First-principles data

Within r2SCAN meta-GGA, orthorhombic Rb$_2$Tl$_3$AgO$_2$S (#25) is found to have a mean distance from Tl to its 2 nearest neighbours of 2.653 Å. Within r2SCAN meta-GGA, rhombohedral Mg$_4$SnGe (#166) is found to have a field gradient Vzz (Sn) of 3.58 ×10²¹ V/m², a field gradient's asymmetry (Sn) of 0.00, a field gradient Vzz (Ge) of -2.54 ×10²¹ V/m², a field gradient's asymmetry (Ge) of 0.00, a quadrupole coupling size (Ge) of 12.0 MHz and a highest NQR line (Ge) of 2.01 MHz. Within r2SCAN with spin–orbit coupling, holes in the valence band of rhombohedral CaAl$_2$O(BO$_3$)$_2$ (#167) (remark: The holes are so heavy that they may hop rather than move in bands, which the calculation assumes) is found to have a Seebeck coefficient at 900 K (doping 1e+18 per cm³) of 865 μV/K, a Seebeck coefficient at 900 K (doping 1e+19 per cm³) of 667 μV/K, a Seebeck coefficient at 900 K (doping 1e+20 per cm³) of 468 μV/K and a Seebeck coefficient at 900 K (doping 1e+21 per cm³) of 268 μV/K. A neutral Al-on-Ga antisite (site 1 of 5) in Ga5AlAs5Sb (Pm) (24-atom cell) was studied in r2SCAN meta-GGA, where its mean outward shift of the defect site's first shell of neighbours equals 0.000 Å and its largest shift of a host atom equals 0.011 Å. Within r2SCAN meta-GGA, a (1 0 0)-oriented orthorhombic VRhGe surface (#62) is found to have a surface energy of 1.92 J/m². Within r2SCAN+rVV10, tetragonal Cu$_4$TiTe$_4$ (#121) is found to have a shear modulus of 29 GPa and a Young's modulus of 75 GPa. tetragonal K$_2$UO$_4$ (#139) was studied in r2SCAN meta-GGA, where its formation energy equals -2.85 eV per atom. In the lab, it shows a formation enthalpy of -1921.3 kJ/mol, or -2.8447 eV/atom (298 K). Within r2SCAN+rVV10, orthorhombic Hg(ClO$_3$)(OH) (#57) is found to have a bulk over shear modulus of 4.23, a longitudinal sound speed of 3.04 km/s, a transverse sound speed of 1.29 km/s, a mean sound speed of 1.46 km/s, a Debye temperature of 183 K and a minimum lattice thermal conductivity of 0.55 W/(m K).